{"compound": "SrLa4Al4TiO15", "space_group": "Pmma", "method": "DFT (r2SCAN)", "energy above the convex hull [meV atom⁻¹]": 7, "cohesive energy [eV/atom]": 6.74, "density ρ [g/cm^3]": 6.23}
{"compound": "cubic As1 Au1 Cl6 Fr2", "space_group": "No. 225", "method": "r2SCAN+rVV10", "density-of-states mass of conduction electrons [mₑ]": 0.67, "effective density of states in the conduction band at 300 K [per cm³]": 1.4e+19, "energy offset of the second conduction band from the first [eV]": 2.89, "hole mass [mₑ]": 0.31, "effective hole mass for density of states calculations [mₑ]": 0.90, "300 K effective density of valence-band states NV [per cm³]": 2.1e+19}
{"compound": "tetragonal Mg2 Pt9 V1", "space_group": "No. 123", "method": "DFT (r2SCAN)", "worst-axis ρ0λ [×10⁻¹⁶ Ω m²]": 18.4}
{"compound": "tetragonal Cl1 La1 Nb2 Ni1 O7", "space_group": "No. 123", "method": "PBEsol+SOC", "density of states within about 0.4 eV of the Fermi energy [states/eV per atom]": 0.313, "maximum spin magnetic moment on a single atom [μ_B]": 1.108, "largest orbital moment magnitude on any atom [μ_B]": 0.200}